DFT results

Calculations on Ti2Co3Zn [R-3m] with BEEF-vdW yield a cell volume (hexagonal axes) of 232.5 Å³ and a number of atoms in the cell of 18.
Calculations on B2NSb [P-6m2] with LDA yield a unit cell volume of 68.02 Å³, a number of formula units Z of 1 and a volume per atom of 17.01 Å³.
With GGA-PBEsol, we obtain for LaZnAl3As4O [P3m1] a volume of the conventional unit cell of 214.0 Å³ and a number of atoms in the cell of 10.
Calculations on Mn6NO [R-3] with GGA-PBEsol (remark: not the ground state; doubtful) yield a conventional cell volume (hexagonal axes) of 225.1 Å³, a number of formula units Z of 3 and a volume per atom of 9.380 Å³.
Calculations on BaCuZn2 [R-3m] with vdW-DF-C09 yield a cell volume (hexagonal axes) of 268.5 Å³ and a number of atoms in the cell of 12.
Calculations on Sc3Zn2Al [Cmmm] with r²SCAN yield a unit cell volume of 225.0 Å³ and a number of atoms in the cell of 12.
With GGA-PBE, we obtain for Tm2MnC4 [Ibam] a unit cell volume of 351.4 Å³ and a number of atoms in the cell of 28.
With SevenNet-l3i5 (machine-learned potential), we obtain for HfSi2N4 [R3m] a cell volume (hexagonal axes) of 424.9 Å³, a number of atoms in the cell of 42 and a volume per atom of 10.12 Å³.